Calculated properties

[PET-MAD-S 1.6+D3(BJ) (machine-learned potential)] InTe in R3m, no. 160: volume of the conventional unit cell (hexagonal axes) = 422.7 Å³, number of atoms in the cell = 12
[MACE-MPA-0 (machine-learned potential)] Ta2Nb2Ru in I4/mmm: cell volume V (Z = 2) = 173.0 Å³
[DFT (r2SCAN)] Ge3N4 in I-43d, no. 220: unit cell volume (28 atoms) = 315.3 Å³
[DFT (PBEsol)] tetragonal TlS in I4/mcm, no. 140: cell volume (Z = 8) = 404.7 Å³